Within DFT (r2SCAN), hexagonal V4ZnGeC2 (P-6m2) is found to have an unscreened Drude plasma energy of 2.86 eV, a lowest unscreened intraband plasma energy over electric-field directions of 1.90 eV, an energy of the lowest plasmon mode of 18.63 eV, a −ε′/ε″ (633 nm) of 0.04, a solar absorptance of an opaque sample of 44 % and a daylight transmittance of a 10 nm film of 25 %. orthorhombic SrMgIn4 (Immm) was studied in DFT (r2SCAN), where its unscreened Drude plasma energy equals 4.72 eV, its lowest unscreened intraband plasma energy over electric-field directions equals 4.03 eV, its energy of the lowest plasmon mode equals 11.08 eV, its −ε′/ε″ (633 nm) equals 0.44, its solar absorptance of an opaque sample equals 34 % and its daylight transmittance of a 10 nm film equals 15 %.